Calculated properties

CrInBaF6 (P3m1) by r²SCAN+U => avg. spin mag. moment per Cr (own + induced) 3 Bohr magnetons